Calculations on AmMoO5 [P21/c] with r2SCAN meta-GGA yield a depth of the other spin channel's band edge below the valence band maximum of 0.95 eV and a width of the fully spin-polarized energy window above the CBM of 2.02 eV. With r2SCAN meta-GGA, we obtain for Na5AmNbP4 [Cc] a depth of the other spin channel's band edge below the valence band maximum of 1.13 eV and a width of the fully spin-polarized energy window above the CBM of 0.39 eV. Calculations on Fe5P6TeO24 [P1] with r²SCAN+U yield a depth of the other spin channel's band edge below the valence band maximum of 0.34 eV and a width of the fully spin-polarized energy window above the CBM of 1.58 eV. With r²SCAN+U, we obtain for Y2NiCoO6 [R-3] a depth of the other spin channel's band edge below the valence band maximum of 0.74 eV and a width of the fully spin-polarized energy window above the CBM of 0.47 eV.